DFT results

| compound | space group | case | functional | remark | result |
|---|---|---|---|---|---|
| CuZnCoF6 | #15 | temp. 300 K | r2SCAN+U | - | third- to second-order force ratio F_3/F_2 in percent at classical thermal displacements 21; four-phonon scattering as a percentage of all scattering of heat-carrying phonons 7; percentage of lattice thermal conductivity from wave-like tunnelling 19 |
| Hg2ZnSSe2 | #156 | - | HSE06 | - | volume 26.1 Å³/atom |
| VNi5Ga4 | #123 | - | r²SCAN | - | μ_0M_s 0.21 T; spin polarization of the density of states at the Fermi level -8 % |
| EuCu | #221 | - | r²SCAN | - | μ_0M_s 1.83 T; spin polarization of the density of states at the Fermi level 41 % |
| Rb2NaScSb2 | Ibam | - | r2SCAN+rVV10 | - | distance between the nearest scandium and antimony atoms 2.88 angstrom; distance between the nearest sodium and antimony atoms 3.17 angstrom; distance between the nearest rubidium and antimony atoms 3.74 angstrom |
| SrSnO3–SrZrxSn1−xO3 (x = 0.5) heterointerface grown on SrSnO3(001) | - | - | a dielectric-dependent hybrid with spin–orbit coupling | this method failed a lab check: barrier for electrons | conduction band offset E_c(SrZr0.5Sn0.5O3) − E_c(SrSnO3) 2.484 eV |
| CsCl-type rhodium aluminide | - | - | r2SCAN with spin–orbit coupling | The undoped crystal's own electrons and holes change the coefficient by 10 μV/K or more up to 10²¹ per cm³ at 300 K, up to 10²¹ at 600 K and up to 10²¹ at 900 K, and the second set's often at heavier doping and lower temperature too. Those values, of which some even have their sign reversed, hang on the overlap, and on giving electrons and holes the same relaxation time. HSE06 gives these bands no gap | thermoelectric power of the undoped crystal at room temperature with density-of-states scattering 10 μV/K; thermoelectric power of the undoped crystal at 600 K with density-of-states scattering 21 μV/K; thermoelectric power of the undoped crystal at 900 K with density-of-states scattering 29 μV/K |
| alpha-bismuth orthotantalate | - | oxygen vacancy (V(O)), Wyckoff position 8e at (0.14, 0.7, 0.01) | r2SCAN with HSE06 band edges | further charges may be stable | zero-phonon line (ZPL) for hole capture at q = -2 3.17 eV; Franck-Condon shift d_FC for capture of a hole by a center of charge -2 0.97 eV; average phonon energy ⟨ħω⟩ for hole trapping at a defect of charge -2 40 meV; lower bound to the Huang-Rhys S factor for hole capture at a centre in charge state -2 23.9; classical hole capture barrier from the configuration coordinate diagram (initial charge -2) 1.26 eV; luminescence band maximum for radiative capture of a hole by the defect with charge -2 2.21 eV |